- Ta6WRh (I4/mmm): DFT-r2SCAN elastic stiffness C11 362 GPa, elastic stiffness C12 174 GPa, elastic stiffness C13 169 GPa, elastic stiffness C33 325 GPa, elastic stiffness C44 106 GPa, elastic stiffness C66 92.1 GPa